| compound | symmetry | theory | result |
|---|---|---|---|
| rhombohedral IrPtGe₂Si₂ | R3̄m | MACE-MPA-0 (machine-learned potential) | G_VRH 31.28 GPa; Young's modulus (Voigt–Reuss–Hill average) 87.83 GPa; stiffness matrix element C11 193.0 GPa; stiffness matrix element C12 132.6 GPa; stiffness matrix element C13 131.2 GPa; stiffness matrix element C33 197.4 GPa |
| monoclinic SrLaMgTaO₆ | P2₁ | DFT-HSE06 | ΔH_f -3.22 eV/atom |
| Sn2(BF4)F3 | Pnma | r²SCAN+rVV10 | calculated density 4.15 g/cm3; energy above the lowest-energy combination of other phases -7 meV atom⁻¹; cohesive energy E_c 4.68 eV/atom |
| Zr4Ti2C3S3 | C2/c | DFT-r2SCAN | ΔH_f -1.48 eV/atom |